Simulation summary

CuTi₄ (I4/m, No. 87) by r2SCAN meta-GGA => wavenumber of the lowest-lying optical phonon at the Brillouin zone centre (negative if imaginary) 73.50 cm⁻¹